DFT results

r²SCAN predicts that YLa5S6 (C2/m, No. 12) has an electrons per atom (filled shells, La 5d) of 2.1, an electrons per atom (filled shells, La 4f) of 0.2, a band centre from the Fermi level (filled shells, La 4f) of -2.44 eV, an electrons per atom (filled shells, Y 4d) of 1.9, an electrons per atom (filled shells, S 3p) of 4.5 and a band centre from the Fermi level (filled shells, S 3p) of -4.78 eV. r²SCAN gives Sn2Au7Ca2 (C2/m, No. 12) an electrons per atom (filled shells, Au 5d) of 9.7, a band centre from the Fermi level (filled shells, Au 5d) of -4.71 eV, an electrons per atom (filled shells, Sn 5s) of 1.7, a band centre from the Fermi level (filled shells, Sn 5s) of -7.25 eV, an electrons per atom (filled shells, Sn 5p) of 3.0 and a band centre from the Fermi level (filled shells, Sn 5p) of -3.37 eV. r2SCAN+rVV10 predicts that LaNaFr2At6 (Fm-3m, No. 225) has an electrons per atom (filled shells, La 5d) of 1.8, a band centre from the valence band top (filled shells, La 5d) of -2.02 eV, an electrons per atom (filled shells, La 4f) of 0.2, a band centre from the valence band top (filled shells, La 4f) of -0.67 eV, an electrons per atom (filled shells, At 6p) of 5.5 and a band centre from the valence band top (filled shells, At 6p) of -1.15 eV. r2SCAN+rVV10 predicts that BiAc3Cs4S8 (R-3m, No. 166) has an electrons per atom (filled shells, Ac 5f) of 0.5, a band centre from the valence band top (filled shells, Ac 5f) of -2.19 eV, an electrons per atom (filled shells, S 3p) of 4.9 and a band centre from the valence band top (filled shells, S 3p) of -0.99 eV. r2SCAN+rVV10 gives C9H6DyN3O7 (P-1) an electrons per atom (filled shells, N 2p) of 3.3, a band centre from the valence band top (filled shells, N 2p) of -4.70 eV, an electrons per atom (filled shells, H 1s) of 0.5 and a band centre from the valence band top (filled shells, H 1s) of -6.76 eV. r²SCAN predicts that PdZrLi (P4/nmm, No. 129) has an electrons per atom (filled shells, Zr 4d) of 3.0, a band centre from the Fermi level (filled shells, Zr 4d) of -1.71 eV, an electrons per atom (filled shells, Pd 4d) of 9.4 and a band centre from the Fermi level (filled shells, Pd 4d) of -3.27 eV. r2SCAN+rVV10 predicts that C14H30N2O14 (P-1, No. 2) has an electrons per atom (filled shells, C 2p) of 2.5, a band centre from the valence band top (filled shells, C 2p) of -5.33 eV, an electrons per atom (filled shells, H 1s) of 0.6, a band centre from the valence band top (filled shells, H 1s) of -5.66 eV, an electrons per atom (filled shells, O 2p) of 4.8 and a band centre from the valence band top (filled shells, O 2p) of -3.22 eV. r2SCAN+rVV10 predicts that NpMg2Rb3Se6 (C2/m, No. 12) has an electrons per atom (filled shells, Rb 4p) of 6.0, a band centre from the valence band top (filled shells, Rb 4p) of -10.64 eV, an electrons per atom (filled shells, Np 6d) of 2.5, an electrons per atom (filled shells, Np 5f) of 3.9, a band centre from the valence band top (filled shells, Np 5f) of -0.80 eV and an electrons per atom (filled shells, Se 4p) of 4.9.